gamma-Ni$_{31}$Si$_{12}$; r2SCAN meta-GGA; magnetic moment 0.00 μB per formula unit
orthorhombic MnPd$_{4}$Zn$_{3}$ (space group Pmmm); HISS; net magnetic moment 4.90 μB/formula unit
orthorhombic Hf$_{4}$N$_{2}$Zn (space group Cmcm); r2SCAN meta-GGA; M$_{tot}$ per f.u. 0.00 Bohr magnetons
trigonal Be$_{11}$LiNbO$_{13}$ (space group P3m1); r2SCAN meta-GGA; total magnetic moment per formula unit 0.00 μB
hexagonal AlSc$_{2}$ (space group P6$_{3}$/mmc); DFT (PBEsol); total magnetic moment 0.00 μB/formula unit
tetragonal BiCeCu$_{2}$O$_{2}$Se$_{2}$ (space group P4mm); HSE06 hybrid DFT (remark: another spin order may be lower); total spin moment 1.00 μB/formula unit
orthorhombic C$_{4}$MoTi$_{3}$ (space group Pmmm); DFT (PBE); magnetic moment 0.00 μB/formula unit
LaScO3 (space group R3c); r2SCAN meta-GGA; total spin moment per formula unit 0.00 μB
ThCr2Si2C (space group P4/mmm); DFT-LDA; total spin moment 0.00 μB/formula unit
tetragonal Al$_{8}$Fe$_{4}$U (space group I4/mmm); DFT (PBE); total spin moment 3.28 μB per formula unit
monoclinic Ca$_{3}$Cu$_{2}$FeO$_{6}$ (space group C2/m); HSE12s (remark: another spin order may be lower); net moment 6.0 μB/formula unit
Be2MnCo (space group Fm-3m); r²SCAN+rVV10; total spin moment 3.34 μB/formula unit